Simulation summary

At the r²SCAN0 level, zinc-blende GaSb [F-43m] shows a unit-cell volume of 226.6 Å³ and a number of formula units Z of 4.
According to r²SCAN+rVV10, CsSrBi [Pnma] has a unit cell volume (Z = 4) of 543.2 Å³ and a volume per atom of 45.27 Å³.
At the PET-OMAD-S (machine-learned potential) level, MgSn2O5 [Cmcm, no. 63] shows a volume of the conventional unit cell of 418.7 Å³ and a number of formula units Z of 4.
According to HSE, ZrNb4VN6 [R3, no. 146] has a volume of the conventional unit cell (hexagonal axes) of 372.6 Å³, a number of formula units Z of 3 and a volume per atom of 10.35 Å³.
According to GGA-PBEsol, YGaN2 [P-4m2, no. 115] has a volume of the conventional unit cell of 57.74 Å³ and a number of formula units Z of 1.
According to PBE+D3, RbPSe6 [Pca21, no. 29] has a cell volume V of 895.0 Å³ and a number of atoms in the cell of 32.
According to MS0, MgAuIn [F-43m] has a cell volume V of 264.0 Å³ and a number of formula units Z of 4.
According to r²SCAN+rVV10, AgC6 [P6/mmm, no. 191] has a unit-cell volume (Z = 1) of 91.99 Å³.
According to r²SCAN, SrPd5H8 [P1] has a unit cell volume of 158.8 Å³, a number of formula units Z of 1 and a volume per atom of 11.34 Å³.
According to HSE, Mg2ScN [R-3m, no. 166] has a unit cell volume (hexagonal axes) of 211.9 Å³ and a number of formula units Z of 3.
According to GGA-PBE, InAlO3 [C2/m] has a unit cell volume of 244.0 Å³ and a number of formula units Z of 4.
At the GGA-PBE level, WIr [P4/mmm, no. 123] shows a unit cell volume (Z = 1) of 30.35 Å³ and a volume per atom of 15.18 Å³.
According to r²SCAN+U+rVV10, VSbF2 [C2/m, no. 12] has a unit cell volume (Z = 2) of 147.4 Å³ and a volume per atom of 18.43 Å³.
According to r²SCAN, FeIr2Al4 [I4/mmm, no. 139] has a unit-cell volume of 200.2 Å³, a number of formula units Z of 2 and a volume per atom of 14.30 Å³.
According to r²SCAN+rVV10+SOC, Ba2Ag4InGe3 [P-4m2] has a conventional cell volume (Z = 1) of 234.7 Å³.
At the r²SCAN level, MnNi3H [P63/mmc, no. 194] shows a unit cell volume (10 atoms) of 94.00 Å³ and a volume per atom of 9.400 Å³.
According to GGA-PBEsol, Zr2Si [I4/mcm] has a cell volume of 225.9 Å³ and a number of atoms in the cell of 12.
According to HSE, NaLiBe2As2 [P-3m1, no. 164] has a unit cell volume (6 atoms) of 101.9 Å³.
According to r²SCAN, ilmenite zinc metastannate has a unit cell volume (hexagonal axes, 30 atoms) of 342.0 Å³.
At the PBE+D3(BJ) level, Al2In2AsSb3 [Cmm2] shows a unit-cell volume (16 atoms) of 483.0 Å³.
At the r²SCAN+rVV10 level, K2CaSnO4 [Pbcm, no. 57] shows a unit cell volume of 467.5 Å³ and a number of atoms in the cell of 32.
According to optB88-vdW, zirconium diselenide [R-3m, no. 166] has a unit cell volume (hexagonal axes, Z = 3) of 241.1 Å³ and a volume per atom of 26.79 Å³.
At the GGA-PBE level, Li2RhIn [F-43m, no. 216] shows a cell volume V (Z = 4) of 252.9 Å³ and a volume per atom of 15.81 Å³.
According to MACE-MPA-0 (machine-learned potential), lanthanum oxyselenide [P-3m1, no. 164] has a unit cell volume (5 atoms) of 104.3 Å³.